DFT results

compound & space group & functional & unit cell volume [Å³] & number of atoms in the cell \\
\hline
Hf₂Sc₂O₇ & No. 12 & PBEsol & 315.3 & 22 \\